Computed values

Task: estimate the r2SCAN+U result for DyMnO3 (Pnma) (remark: 4f levels left out).
Answer: ΔE_hull 0.0 meV per atom, density ρ 7.79 g cm⁻³ and M_tot (excl. 4f) 4 μB per formula unit

Q: What does r2SCAN+U give for monoclinic NpBrCl2 (Cc)?
A: The magnetic moment per atom is 1.00 Bohr magnetons per atom.

Task: estimate the PBEsol + SOC result for CaIrGe3 (I4mm).
Answer: electrical resistivity at 300 K 33.0 uOhm cm

Task: estimate the r²SCAN result for tetragonal MnNi2Pd (P4/mmm).
Answer: interband part of Im ε(ω) at a photon energy of 0.5 eV 15, interband part of Im ε(ω) at a photon energy of 0.75 eV 29, interband part of Im ε(ω) at a photon energy of 1 eV 36, interband part of Im ε(ω) at a photon energy of 1.25 eV 26, interband part of Im ε(ω) at a photon energy of 1.5 eV 21 and interband part of Im ε(ω) at a photon energy of 2 eV 26

Q: What does r2SCAN+rVV10 give for triclinic MoGeSiP6 (P1)?
A: The K0 is 126 GPa.

Q: What does r²SCAN give for tetragonal Fe5Zn2Al (I4/mmm)?
A: The interband part of Im ε(ω) at a photon energy of 3 eV is 11 and the interband part of Im ε(ω) at a photon energy of 5 eV is 6.8.

Q: What does PBEsol give for trigonal SrCa2O3 (P-3m1)?
A: The lowest zone-center optical phonon frequency (negative if imaginary) is 118.5 cm⁻¹, the average ε∞ is 3.886, the lattice thermal conductivity (κxx + κyy + κzz)/3 at 300 K is 8.408 W m⁻¹ K⁻¹, the lattice contribution to the thermal conductivity normal to the c axis at 300 K is 8.868 W m⁻¹ K⁻¹, the lattice thermal conductivity in the c direction at 300 K is 7.487 W m⁻¹ K⁻¹ and the orientation-averaged phonon thermal conductivity at 300 K for isotopically pure material is 8.478 W m⁻¹ K⁻¹.

Q: What does r²SCAN give for trigonal TiHf2O6 (P-31m)?
A: The theoretical direct band gap is 2.639 eV.